Calculated properties

Q: What does PET-MAD-S 1.6+D3(BJ) (machine-learned potential) give for Ba2 Pt1 Se1 (space group R-3m)?
A: The volume of the conventional unit cell (hexagonal axes) is 406.6 Å³ and the number of formula units Z is 3.